Computed values

## Pd8SbTe2 (100) [C2/m, No. 12], slab thickness = 7.1 Å
optPBE-vdW results
remark: doubtful: it includes the strain energy of another functional's geometry
surface energy: 0.59 J/m²

## Nb2Si2O12S [Cc, No. 9]
DFT (r2SCAN) results
remark: signs depend on the cell's orientation
piezoelectric strain coefficient (d31): 0.0 pC/N
piezoelectric strain coefficient (d32): -0.2 pC/N
piezoelectric strain coefficient (d33): -0.7 pC/N
piezoelectric strain coefficient (d35): 1.5 pC/N